{"formula": "tetragonal ZrCoNi2", "sg": "P4/mmm, No. 123", "xc": "r2SCAN", "formation energy relative to the convex hull [meV per atom]": 103, "atomisation energy per atom [eV per atom]": 5.19, "D(EF) [per eV per atom]": 0.58, "bare Sommerfeld coefficient [mJ/(mol K²)]": 5.44, "density [g/cm3]": 8.68}
{"formula": "monoclinic MgSi2Se5", "sg": "C2/m, No. 12", "xc": "PET-MAD, harmonic, at constant volume, on a structure that the potential relaxed and DFT didn't", "MLIP harmonic CV(298 K) [J/(mol K)]": 179.2}
{"formula": "orthorhombic Ti6Mn5Ir", "sg": "Immm, No. 71", "xc": "PBEsol+DMFT at 600 K with a fixed double counting", "magnetic-ion contribution to the states at the poorer edge of the DMFT gap (0 if there is no gap or a wide band sets it) [%]": 0.00, "electronic heat capacity coefficient by DMFT [mJ/(mol K²)]": 35}
{"formula": "cubic Cu8TeS5", "sg": "F-43m, No. 216", "xc": "r2SCAN", "formation energy relative to the convex hull [meV per atom]": 73, "atomisation energy per atom [eV per atom]": 3.62, "D(EF) [per eV per atom]": 0.29, "bare Sommerfeld coefficient [mJ/(mol K²)]": 9.5, "density [g/cm3]": 5.49, "energy of formation including the spin-orbit interaction [eV per atom]": -0.172}
{"formula": "monoclinic IrCu2Ga8", "sg": "C2/m, No. 12", "xc": "r2SCAN", "formation energy relative to the convex hull [meV per atom]": 102, "atomisation energy per atom [eV per atom]": 3.53, "D(EF) [per eV per atom]": 0.28, "bare Sommerfeld coefficient [mJ/(mol K²)]": 7.4, "density [g/cm3]": 8.18, "energy of formation including the spin-orbit interaction [eV per atom]": -0.102}
{"formula": "orthorhombic EuNiGeSi", "sg": "Cmcm, No. 63", "xc": "r2SCAN", "formation energy relative to the convex hull [meV per atom]": 0.0, "atomisation energy per atom [eV per atom]": 4.56, "D(EF) [per eV per atom]": 0.58, "bare Sommerfeld coefficient [mJ/(mol K²)]": 5.48, "density [g/cm3]": 7.26}
{"formula": "trigonal Mg5MnSb4", "sg": "P3m1, No. 156", "xc": "r2SCAN+rVV10", "50 K vibrational entropy [J/(mol K)]": 54, "100 K vibrational entropy [J/(mol K)]": 144, "200 K vibrational entropy [J/(mol K)]": 283, "298 K vibrational entropy [J/(mol K)]": 375, "600 K vibrational entropy [J/(mol K)]": 544, "1000 K vibrational entropy [J/(mol K)]": 671}
{"formula": "orthorhombic Ba2Ag5Al5", "sg": "Pmmm, No. 47", "xc": "r2SCAN", "formation energy relative to the convex hull [meV per atom]": 61, "atomisation energy per atom [eV per atom]": 3.28, "D(EF) [per eV per atom]": 0.41, "bare Sommerfeld coefficient [mJ/(mol K²)]": 11.5, "density [g/cm3]": 6.05}
{"formula": "RhPt5B3", "sg": "C2/m", "xc": "r2SCAN", "formation energy relative to the convex hull [meV per atom]": 67, "atomisation energy per atom [eV per atom]": 6.07, "D(EF) [per eV per atom]": 0.23, "bare Sommerfeld coefficient [mJ/(mol K²)]": 4.86, "density [g/cm3]": 15.59, "energy of formation including the spin-orbit interaction [eV per atom]": -0.211}
{"formula": "rhombohedral UZrN2", "sg": "R-3m, No. 166", "xc": "r2SCAN", "formation energy relative to the convex hull [meV per atom]": 0.0, "atomisation energy per atom [eV per atom]": 6.97, "D(EF) [per eV per atom]": 0.37, "bare Sommerfeld coefficient [mJ/(mol K²)]": 3.52, "density [g/cm3]": 11.11, "energy of formation including the spin-orbit interaction [eV per atom]": -1.797}
{"formula": "orthorhombic Hf2NiC", "sg": "Cmcm, No. 63", "xc": "r2SCAN", "formation energy relative to the convex hull [meV per atom]": 46, "atomisation energy per atom [eV per atom]": 7.00, "D(EF) [per eV per atom]": 0.40, "bare Sommerfeld coefficient [mJ/(mol K²)]": 3.80, "density [g/cm3]": 12.35, "energy of formation including the spin-orbit interaction [eV per atom]": -0.754}
{"formula": "orthorhombic CaIrRh", "sg": "Imma, No. 74", "xc": "PBEsol+DMFT", "Sommerfeld constant [mJ/(mol K²)]": 6.912}
{"formula": "ScRhGa", "sg": "Pnma", "case": "on the lattice of ScRhSi", "xc": "PBEsol+DMFT", "Sommerfeld constant [mJ/(mol K²)]": 4.797}
{"formula": "cubic HoTm6S8", "sg": "Fm-3m, No. 225", "xc": "r2SCAN, quasi-harmonic to first order, at constant pressure, with the electrons' part, if any", "CP (r²SCAN, T = 300 K) [J/(mol K)]": 352}
{"formula": "monoclinic Pt2Ag7Au2", "sg": "C2/m, No. 12", "xc": "r2SCAN", "formation energy relative to the convex hull [meV per atom]": 91, "atomisation energy per atom [eV per atom]": 3.46, "D(EF) [per eV per atom]": 0.29, "bare Sommerfeld coefficient [mJ/(mol K²)]": 7.6, "density [g/cm3]": 13.18, "energy of formation including the spin-orbit interaction [eV per atom]": 0.031}
{"formula": "tetragonal Nb2Si2BiSb", "sg": "P4mm, No. 99", "xc": "PBEsol+DMFT", "Sommerfeld constant [mJ/(mol K²)]": 3.666}
{"formula": "monoclinic NiPt2O2(AsO4)", "sg": "C2/c, No. 15", "xc": "r2SCAN+U", "formation energy relative to the convex hull [meV per atom]": 143, "D(EF) [per eV per atom]": 0.11, "bare Sommerfeld coefficient [mJ/(mol K²)]": 2.7, "density [g/cm3]": 9.01, "energy of formation including the spin-orbit interaction [eV per atom]": -0.934}
{"formula": "monoclinic Bi2CoSnO6", "sg": "P21/c, No. 14", "xc": "r2SCAN+U", "CV,m at 50 K [J/(mol K)]": 49, "CV,m at 100 K [J/(mol K)]": 105, "CV,m at 200 K [J/(mol K)]": 176, "CV,m at 298 K [J/(mol K)]": 208, "CV,m at 600 K [J/(mol K)]": 238, "CV,m at 1000 K [J/(mol K)]": 245}
{"formula": "rhombohedral TiNb3Co7Pt", "sg": "R3m, No. 160", "xc": "PBEsol+DMFT", "Sommerfeld constant [mJ/(mol K²)]": 57.70}
{"formula": "TiNb4S8", "sg": "P63/mmc", "xc": "r2SCAN", "formation energy relative to the convex hull [meV per atom]": 0.0, "atomisation energy per atom [eV per atom]": 5.58, "D(EF) [per eV per atom]": 0.22, "bare Sommerfeld coefficient [mJ/(mol K²)]": 6.9, "density [g/cm3]": 4.71}
{"formula": "aluminum zirconium oxynitride glass (Zr/(Al+Zr) = 0.24, N/(N+O) = 0.4)", "xc": "r2SCAN+rVV10", "remark": "a learned potential made the glass", "vibrational contribution to the entropy at 300 K [k_B per atom]": 1.71, "E_ZPE [meV per atom]": 86.2}
{"formula": "CrAsSe3", "sg": "Pnma", "xc": "r2SCAN+rVV10", "CV,m at 50 K [J/(mol K)]": 37.5, "CV,m at 100 K [J/(mol K)]": 79.5, "CV,m at 200 K [J/(mol K)]": 109.5, "CV,m at 298 K [J/(mol K)]": 117.5, "CV,m at 600 K [J/(mol K)]": 123.0, "CV,m at 1000 K [J/(mol K)]": 124.0}
{"formula": "Ho2NiAs2", "sg": "P63/mmc", "xc": "r2SCAN", "formation energy relative to the convex hull [meV per atom]": 27, "D(EF) [per eV per atom]": 0.22, "bare Sommerfeld coefficient [mJ/(mol K²)]": 2.60, "density [g/cm3]": 8.87}
{"formula": "SnMoS4", "sg": "Cm", "xc": "PBEsol+DMFT", "Sommerfeld constant [mJ/(mol K²)]": 5.136}